Simulation summary

Ra4OF6 (P4_2/nmc) | r2SCAN | hole polaron level above the VBM 2.19 eV | self-trapping energy for holes 1.087 eV
ordered Hf0.75Ti0.25O2 (I-42m) | r2SCAN | hole polaron level above the VBM 1.71 eV | self-trapping energy for holes 0.51 eV | energy level above the VBM of a hole self-trapped on O 1.71 eV
Ba3GeO5 (P4/ncc) | r2SCAN | hole polaron level above the VBM 1.34 eV | self-trapping energy for holes 0.56 eV | energy level above the VBM of a hole self-trapped on O 1.34 eV